First-principles data

## ScMo2AlC2 (space group P63/mmc)
r²SCAN results
magnetic moment per formula unit: 0.00 μB